Simulation summary

With DFT (r2SCAN), we obtain for the zinc aluminum germanide Zn3Al12Ge [No. 123] a unscreened plasma energy of free electrons of 10.19 eV, a least unscreened plasma energy over polarisations of 9.92 eV, a lowest plasmon of 15.91 eV, a plasmonic quality −ε1/ε2 at 633 nm of 1.4, a sunlight absorbed by an opaque piece of 10 % and a daylight through a 10 nm film of 7 %. With r2SCAN+rVV10, we obtain for intermetallic SmBi [No. 225] a unscreened plasma energy of free electrons of 2.36 eV, a lowest plasmon of 12.73 eV, a sunlight absorbed by an opaque piece of 58 %, a daylight through a 10 nm film of 33 % and a mean interband ε2 from 800 to 2500 nm of 12. With DFT (r2SCAN), we obtain for the barium magnesium silicide Ba2Mg6Si3 [No. 189] a unscreened plasma energy of free electrons of 2.12 eV, a least unscreened plasma energy over polarisations of 1.61 eV, a lowest plasmon of 11.33 eV, a sunlight absorbed by an opaque piece of 52 %, a daylight through a 10 nm film of 20 % and a width of hyperbolic range of 0.00 eV. Calculations on the tungsten molybdenum cobalt phosphide WMoCo2P4 [No. 187] with DFT (r2SCAN) yield a unscreened plasma energy of free electrons of 4.23 eV, a least unscreened plasma energy over polarisations of 4.11 eV, a lowest plasmon of 22.16 eV, a sunlight absorbed by an opaque piece of 49 %, a daylight through a 10 nm film of 27 % and a width of hyperbolic range of 0.00 eV. With DFT (r2SCAN), we obtain for intermetallic Ta4Mn3Co [No. 47] a unscreened plasma energy of free electrons of 4.05 eV, a least unscreened plasma energy over polarisations of 3.66 eV, a lowest plasmon of 22.19 eV, a sunlight absorbed by an opaque piece of 44 %, a daylight through a 10 nm film of 12 % and a width of hyperbolic range of 0.00 eV. With DFT (r2SCAN), we obtain for intermetallic Ti2Pd3Pt [No. 65] a unscreened plasma energy of free electrons of 3.52 eV, a least unscreened plasma energy over polarisations of 2.90 eV, a lowest plasmon of 10.09 eV, a sunlight absorbed by an opaque piece of 42 %, a daylight through a 10 nm film of 16 % and a width of hyperbolic range of 0.00 eV. With DFT (r2SCAN), we obtain for the yttrium rhodium tin germanide Y3Rh9Sn3Ge2 [No. 189] a unscreened plasma energy of free electrons of 2.44 eV, a least unscreened plasma energy over polarisations of 1.52 eV, a lowest plasmon of 12.80 eV, a plasmonic quality −ε1/ε2 at 633 nm of 0.05, a sunlight absorbed by an opaque piece of 44 % and a daylight through a 10 nm film of 26 %. Calculations on Pd9CuGa2 [P4/mmm] with DFT (r2SCAN) yield a unscreened plasma energy of free electrons of 3.96 eV, a least unscreened plasma energy over polarisations of 3.84 eV, a plasmonic quality −ε1/ε2 at 633 nm of 0.49, a sunlight absorbed by an opaque piece of 32 %, a daylight through a 10 nm film of 23 % and a width of hyperbolic range of 0.00 eV. With DFT (r2SCAN), we obtain for intermetallic CaLaMg2Ag4 [No. 166] a unscreened plasma energy of free electrons of 4.05 eV, a least unscreened plasma energy over polarisations of 3.84 eV, a lowest plasmon of 10.72 eV, a plasmonic quality −ε1/ε2 at 633 nm of 1.2, a sunlight absorbed by an opaque piece of 28 % and a daylight through a 10 nm film of 43 %. Calculations on La3Pd3Au2 [P-62m] with DFT (r2SCAN) yield a unscreened plasma energy of free electrons of 3.05 eV, a least unscreened plasma energy over polarisations of 2.71 eV, a lowest plasmon of 10.08 eV, a sunlight absorbed by an opaque piece of 47 %, a daylight through a 10 nm film of 39 % and a width of hyperbolic range of 0.00 eV. Calculations on FeNi2ZnN [P4/mmm] with DFT (r2SCAN) yield a unscreened plasma energy of free electrons of 3.13 eV, a least unscreened plasma energy over polarisations of 2.71 eV, a lowest plasmon of 13.62 eV, a sunlight absorbed by an opaque piece of 51 %, a daylight through a 10 nm film of 37 % and a width of hyperbolic range of 0.00 eV. With DFT (r2SCAN), we obtain for Ga5Sn2 [C2/m] a unscreened plasma energy of free electrons of 7.21 eV, a least unscreened plasma energy over polarisations of 4.62 eV, a lowest plasmon of 13.62 eV, a plasmonic quality −ε1/ε2 at 633 nm of 0.80, a sunlight absorbed by an opaque piece of 20 % and a daylight through a 10 nm film of 10 %.